DFT results

| Formula | Space group | Method | Sunlight absorbed by an opaque piece [%] | Daylight through a 10 nm film [%] | Width of hyperbolic range [eV] | Mean interband ε2 from 800 to 2500 nm |
|---|---|---|---|---|---|---|
| SrAs2 | Pnma | r2SCAN+rVV10 | 66 | 42 | 0.00 | 6.9 |
| stannite Cu2HgSnS4 | - | DFT (r2SCAN) | 71 | 59 | 0.00 | 3.9 |
| CaPb2PtO6 | Cmmm | DFT (r2SCAN) | 75 | 65 | 0.00 | 5.2 |